DFT results

| Formula | Symmetry | Case | Theory | Remark | Result |
|---|---|---|---|---|---|
| ZrS3/Cu2WS4 bilayer | - | - | r2SCAN+rVV10 with HSE06 band edges | - | conduction band step from the bottom layer to the top layer -0.743 eV |
| InLuBa2Se5 | Cmc2_1 | - | r2SCAN+rVV10 | - | average atomic basin volume of barium from Bader analysis 26.8 Å³; average atomic basin volume of lutetium from Bader analysis 15.0 Å³; average atomic basin volume of indium from Bader analysis 19.9 Å³; average atomic basin volume of selenium from Bader analysis 35.0 Å³ |
| HgBiO2Cl | P2_1/m | - | r2SCAN+rVV10 | - | E_exfol 42.0 meV Å⁻²; exfoliation energy per unit area without the van der Waals term 23.2 meV Å⁻² |
| Rb5UO6 | C2/m | - | r2SCAN shifted to the HSE06 gap | - | theoretical onset energy in excess of the band gap Eg 0.07 eV; E_onset (direct absorption, α = 10/μm) 1.07 eV; direct optical absorption coefficient α at λ = 589 nm 0.36 per μm; η_max of an ideal 0.5 μm thick solar cell (direct transitions only) 18.1 % |
| Ir (iridium) | - | migration of the Cu_{Ir}–V_{Ir} pair | r²SCAN | - | Em (3D) 2.29 eV; energy of the highest-lying transition state in which the impurity atom moves 0.78 eV; diffusion activation energy Q 3.96 eV; energy of vacancy formation 1.58 eV; binding energy between a solute atom and a vacancy (positive if favourable) -0.08 eV |
| Pb3HgS3Se | Pmmm | - | HSE06 | - | heat of formation -0.41 eV/atom |
| CmCuZnAs2 | P3m1 | - | HSE06 | - | theoretical bandgap Eg for a single spin orientation 1.16 eV |
| Ni2TiRuCl12 | P312 | - | r2SCAN+U+rVV10 | - | calculated density 3.20 g/cm^3; energy above the convex hull of competing phases 7 meV atom⁻¹ |
| CaZnPF | P4/nmm | - | r²SCAN | - | root mean square atomic displacement (F, ∥ c, 298 K) 0.101 angstrom; rms displacement of F perpendicular to c at 298 K 0.095 angstrom |
| IrFe8 | I4/mmm | - | r²SCAN | - | intraband plasma frequency 5.22 eV; root mean square (RMS) electron velocity on the Fermi surface 4.29 ×10⁵ m/s; interconnect figure of merit ρλ 9.81 ×10⁻¹⁶ Ω m²; min. plasma freq. 5.06 eV; maximum plasma frequency 5.51 eV; resistivity scaling figure of merit ρλ for the best axis 7.50 ×10⁻¹⁶ Ω m² |
| SnZn2La3 | P-3m1 | - | r²SCAN | - | interband contribution to ε2 at 3 eV 12; interband contribution to ε2 at 5 eV 7.5 |
| AgCuBrCl3 | P1 | - | r2SCAN+D3(BJ) | doubtful: the cells may be in different spin or electronic states, so their differences needn't come from the stated change | ⟨dNN⟩ 2.311 angstrom; average bond length from Ag to its 4 closest atoms 2.529 angstrom; average bond length from Cu to its 4 closest atoms 2.281 angstrom |